Crystal & Symmetry & Functional & Result \\
\hline
La3Tl5 & #63 & r2SCAN meta-GGA & unscreened plasma energy of free electrons 2.33 eV; least unscreened plasma energy over polarisations 2.26 eV; lowest plasmon 10.86 eV; plasmonic quality −ε1/ε2 at 633 nm 0.15; sunlight absorbed by an opaque piece 42 %; daylight through a 10 nm film 25 % \\
HfNi4Si2 & #136 & r2SCAN meta-GGA & unscreened plasma energy of free electrons 3.10 eV; least unscreened plasma energy over polarisations 2.97 eV; lowest plasmon 18.77 eV; plasmonic quality −ε1/ε2 at 633 nm 0.41; sunlight absorbed by an opaque piece 40 %; daylight through a 10 nm film 31 % \\
Ca3Pd8Sb & #160 & r2SCAN meta-GGA & unscreened plasma energy of free electrons 2.89 eV; least unscreened plasma energy over polarisations 2.47 eV; lowest plasmon 9.10 eV; plasmonic quality −ε1/ε2 at 633 nm 0.26; sunlight absorbed by an opaque piece 42 %; daylight through a 10 nm film 28 % \\
LaRh5Ge2 & #71 & r2SCAN meta-GGA & unscreened plasma energy of free electrons 3.80 eV; least unscreened plasma energy over polarisations 3.49 eV; lowest plasmon 20.07 eV; plasmonic quality −ε1/ε2 at 633 nm 0.13; sunlight absorbed by an opaque piece 38 %; daylight through a 10 nm film 21 % \\
Sr2Pd4Si3 & #64 & r2SCAN meta-GGA & unscreened plasma energy of free electrons 3.43 eV; least unscreened plasma energy over polarisations 3.33 eV; lowest plasmon 14.06 eV; plasmonic quality −ε1/ε2 at 633 nm 0.46; sunlight absorbed by an opaque piece 42 %; daylight through a 10 nm film 37 % \\
ordered MoAs0.5P1.5 & #8 & r2SCAN meta-GGA & unscreened plasma energy of free electrons 2.11 eV; least unscreened plasma energy over polarisations 1.83 eV; lowest plasmon 22.04 eV; interband onset 0.51 eV; sunlight absorbed by an opaque piece 53 %; daylight through a 10 nm film 21 % \\
Y3Al4Si6 & #164 & r2SCAN meta-GGA & unscreened plasma energy of free electrons 3.89 eV; least unscreened plasma energy over polarisations 1.43 eV; lowest plasmon 15.62 eV; sunlight absorbed by an opaque piece 46 %; daylight through a 10 nm film 24 %; width of hyperbolic range 0.34 eV \\
LaNiIn & #189 & r2SCAN meta-GGA & unscreened plasma energy of free electrons 3.21 eV; least unscreened plasma energy over polarisations 2.71 eV; lowest plasmon 12.23 eV; plasmonic quality −ε1/ε2 at 633 nm 0.20; sunlight absorbed by an opaque piece 42 %; daylight through a 10 nm film 24 % \\